{"formula": "NiCoY", "sg": "Imma, no. 74", "xc": "r²SCAN", "Y 4d partial density of states at the Fermi level per eV per Y atom": 0.40, "Co 3d partial density of states at the Fermi level per eV per Co atom": 0.79, "Ni 3d partial density of states at the Fermi level per eV per Ni atom": 0.58}